DFT results

crystal & space group & theory & result \\
\hline
orthorhombic MnAg2GeS4 & Pna2_1 & r2SCAN & occupation n_4p per Ge atom 2.2; occupation n_3p per S atom 4.8; occupied S 3p band centre relative to the VBM -3.18 eV \\
trigonal La3CO2 & P-3m1 & r2SCAN & occupation n_2p per O atom 4.8; oxygen 2p band centre (filled states only, Fermi level at zero) -4.88 eV \\
trigonal CrLaTeO6 & P-31c & r2SCAN+U & occupation n_5s per Te atom 0.7; occupied Te 5s band centre relative to the VBM -9.74 eV; occupation n_5p per Te atom 1.2; occupied Te 5p band centre relative to the VBM -5.99 eV; occupation n_2p per O atom 4.9; occupied O 2p band centre relative to the VBM -3.10 eV \\
trigonal Ba3Ge6O12N2 & P-3 & r2SCAN & occupation n_2p per O atom 5.1; occupied O 2p band centre relative to the VBM -2.07 eV; occupation n_2p per N atom 4.5; occupied N 2p band centre relative to the VBM -2.82 eV \\
monoclinic Pt8Pd2Zr & C2/m & r2SCAN & occupation n_4d per Zr atom 2.9; zirconium 4d band centre (filled states only, Fermi level at zero) -3.73 eV; occupation n_4d per Pd atom 9.3; palladium 4d band centre (filled states only, Fermi level at zero) -2.65 eV; occupation n_5d per Pt atom 8.9; platinum 5d band centre (filled states only, Fermi level at zero) -3.31 eV \\
orthorhombic Cu3PtPd4 & Immm & r2SCAN & occupation n_4d per Pd atom 9.4; palladium 4d band centre (filled states only, Fermi level at zero) -2.55 eV; occupation n_5d per Pt atom 9.1; platinum 5d band centre (filled states only, Fermi level at zero) -3.09 eV; occupation n_3d per Cu atom 9.8; copper 3d band centre (filled states only, Fermi level at zero) -2.27 eV \\
monoclinic MoP5O15 & P2_1/m & r2SCAN+U+rVV10 & occupation n_4d per Mo atom 3.7; occupied Mo 4d band centre relative to the VBM -3.77 eV; occupation n_3p per P atom 1.1; occupied P 3p band centre relative to the VBM -6.44 eV; occupation n_2p per O atom 4.8; occupied O 2p band centre relative to the VBM -3.86 eV \\
NaAgBiCl5 & C2/c & r2SCAN+rVV10 & occupation n_4d per Ag atom 9.9; occupied Ag 4d band centre relative to the VBM -1.48 eV; occupation n_6s per Bi atom 2.0; occupied Bi 6s band centre relative to the VBM -9.31 eV; occupation n_6p per Bi atom 1.8; occupation n_3p per Cl atom 5.5 \\
tetragonal AgZrY2 & P4/mmm & r2SCAN & occupation n_4d per Y atom 2.2; yttrium 4d band centre (filled states only, Fermi level at zero) -1.24 eV; occupation n_4d per Zr atom 3.1; zirconium 4d band centre (filled states only, Fermi level at zero) -0.87 eV; occupation n_4d per Ag atom 9.8; silver 4d band centre (filled states only, Fermi level at zero) -5.12 eV \\
rhombohedral IrPdTe6 & R-3 & r2SCAN+rVV10 & occupation n_4d per Pd atom 9.1; palladium 4d band centre (filled states only, Fermi level at zero) -4.07 eV; occupation n_5d per Ir atom 8.0; iridium 5d band centre (filled states only, Fermi level at zero) -3.41 eV; occupation n_5s per Te atom 1.9; tellurium 5s band centre (filled states only, Fermi level at zero) -11.69 eV \\
ScFe3Ge2 & P63/mmc & r2SCAN & occupation n_4p per Ge atom 3.3; germanium 4p band centre (filled states only, Fermi level at zero) -3.73 eV \\
monoclinic Cu3O5B & P2_1/c & r2SCAN & occupation n_3d per Cu atom 9.2; occupied Cu 3d band centre relative to the VBM -2.67 eV; occupation n_2p per B atom 1.0; occupied B 2p band centre relative to the VBM -6.09 eV; occupation n_2p per O atom 5.0; occupied O 2p band centre relative to the VBM -4.35 eV \\
tetragonal Ga2Rh3Nb & P4/mmm & r2SCAN & occupation n_4p per Ga atom 2.1; gallium 4p band centre (filled states only, Fermi level at zero) -4.46 eV \\
cubic RhMnMoSi & F-43m & r2SCAN & occupation n_4d per Mo atom 5.6; molybdenum 4d band centre (filled states only, Fermi level at zero) -2.58 eV; occupation n_3d per Mn atom 5.6; manganese 3d band centre (filled states only, Fermi level at zero) -2.67 eV; occupation n_4d per Rh atom 8.3; rhodium 4d band centre (filled states only, Fermi level at zero) -3.32 eV \\
Ca3Ag3AsP2 & P-62m & r2SCAN & occupation n_3p per P atom 4.7; phosphorus 3p band centre (filled states only, Fermi level at zero) -3.05 eV \\
hexagonal ordered LaGa1.5Al1.5 & P-6m2 & r2SCAN & occupation n_5d per La atom 2.4; lanthanum 5d band centre (filled states only, Fermi level at zero) -1.96 eV; occupation n_4f per La atom 0.1; lanthanum 4f band centre (filled states only, Fermi level at zero) -1.33 eV; occupation n_4s per Ga atom 1.1; gallium 4s band centre (filled states only, Fermi level at zero) -5.94 eV \\